DFT results

Lu1 O4 Sb1 [C2/c]
functional: HSE06
unit cell volume: 288.0 Å³
number of atoms in the cell: 24

H4 O1 V2 [C2/m]
functional: HISS
unit cell volume (14 atoms): 93.85 Å³